Simulation summary

Within PBE+D3(BJ), monoclinic BaSrAlGa7 (Cm) (remark: doubtful: it includes the strain energy of another functional's geometry) is found to have an energy relative to the composition-weighted average of BaSrGa8 and BaSrAl8 in their C2/m forms of -9.769 meV per atom.